First-principles data

Within DFT-r2SCAN, Zr2Ru5GaSi2 (space group P4/mbm) is found to have a mean Bader charge (Zr) of 1.72 e, a mean Bader charge (Ru) of -1.03 e, a mean Bader charge (Ga) of 0.33 e and a mean Bader charge (Si) of 0.68 e.

Mo3Al2GaSb3 (space group Fmm2) was studied in DFT-r2SCAN, where its mean distance from Ga to its 10 nearest neighbours equals 2.844 Å.